DFT results

Ga32O47Se (#5); B3LYP; unit cell volume 1622 Å³; number of atoms in the cell 160